Calculations on GdCuGe (P63/mmc) with r2SCAN yield an intraband plasma frequency of 2.40 eV, a r.m.s. Fermi speed of 4.53 ×10⁵ m/s, a ρλ of 44.5 ×10⁻¹⁶ Ω m², a lowest plasma frequency ωp of 1.11 eV, a ħω_p (max) of 2.84 eV and a ρλ along the most favorable axis of 32.1 ×10⁻¹⁶ Ω m².
Calculations on GeSi8C (R3m) with r2SCAN yield an atomic volume of 18.4 Å^3/atom.
Calculations on Y3NiAl3Ge2 (P-62m) with GAM yield a DOS within ~0.2 eV of EF of 0.417 states/eV per atom.
Calculations on B2 ScCu (Pm-3m) with r2SCAN yield a one-dimensional rms displacement of Sc atoms at 298 K of 0.088 Å and a one-dimensional rms displacement of Cu atoms at 298 K of 0.125 Å.
With r2SCAN, we obtain for the (013) facet of Gd2Co2Al (Immm) a surface energy per unit area of 1.21 J m-2.
With HSE06, we obtain for the (010) facet of Cu2SiTe3 (Fdd2) (6.2 Å thick film) (remark: doubtful) a vacuum work function of 5.21 eV.
With r2SCAN+rVV10, we obtain for C16H16BFeP (P-1) an E_above_hull of 235 meV/atom, an E_coh per atom of 4.96 eV/atom and a ρ of 1.52 g/cm³.
With r2SCAN, we obtain for La3FeGaS7 (P63) a B/G of 2.28, a longitudinal speed of sound of 4.50 km/s, a sound velocity vT (shear mode) of 2.36 km/s, a mean sound speed of 2.64 km/s, a TD of 277 K and a κ_min of 0.64 W/m-K.